## Na9Li3Fe6P8O32 (space group R3, no. 146)
r2SCAN+U results
lowest optical vibration: 58 cm⁻¹

## AlW3O8 (space group P-1)
r2SCAN+U results
lowest optical vibration: 104 cm⁻¹